Calculated properties

r²SCAN run on Ir3ScSi7 (R-3c, rhombohedral) finished: highest mode slope = 3.7 cm-1/GPa, highest mode Gruneisen parameter = 1.59, least Gruneisen parameter of modes from 50 cm-1 = 0.46, bulk modulus = 195 GPa
r²SCAN run on InTa2Se2S2 (Imm2) finished: density = 7.17 g/cm³, energy above competing phases = 10 meV/atom, cohesive energy = 5.16 eV/atom, states at Fermi level = 0.34 per eV per atom